Computed values

Formula & Symmetry & Theory & Result \\
\hline
zinc hafnium nitride ZnHf$_{4}$N$_{3}$ & P6$_{3}$/mmc & r2SCAN meta-GGA & cell volume V (16 atoms) 216.3 Å³ \\
Y5Si4 & P41212 & r2SCAN meta-GGA & unit cell volume 841.0 Å³; number of atoms in the cell 36 \\
magnesium nickel aluminum oxide Mg$_{2}$NiAlO$_{5}$ & Ima2 & PBE+U & unit cell volume 364.3 Å³; number of formula units Z 4 \\
WH (tungsten monohydride) & P6$_{3}$/mmc & HSE06 hybrid DFT & unit cell volume (Z = 2) 34.83 Å³ \\
cesium rubidium cadmium phosphide Cs$_{2}$Rb$_{2}$CdP$_{2}$ & R-3m & SCAN+rVV10 & unit-cell volume (hexagonal axes) 884.4 Å³; number of formula units Z 3 \\
Pd2In3 & P-3m1 & PET-OMat-S (machine-learned potential) & volume of the unit cell (5 atoms) 104.1 Å³ \\
strontium lanthanum gold sulfide SrLaAuS$_{3}$ & Cmcm & r²SCAN+SOC & unit-cell volume (24 atoms) 591.8 Å³ \\
sodium silver indium sulfide NaAgIn$_{2}$S$_{4}$ & I-4 & DFT-LDA & unit cell volume 387.6 Å³; number of atoms in the cell 16 \\
HP-bismuth oxide & - & r²SCAN+rVV10 & cell volume (Z = 4) 309.8 Å³; volume per atom 15.49 Å³ \\
TaNbSe8 & P422 & PET-OMat-S (machine-learned potential) & unit cell volume 228.6 Å³; number of formula units Z 1; volume per atom 22.86 Å³ \\
mercury titanium nitride HgTiN$_{2}$ & P3m1 & SevenNet-0 (machine-learned potential) & cell volume 59.56 Å³; number of atoms in the cell 4 \\
indium aluminum phosphide In$_{3}$Al$_{5}$P$_{8}$ & P3m1 & r2SCAN meta-GGA & unit cell volume 357.6 Å³; number of formula units Z 1 \\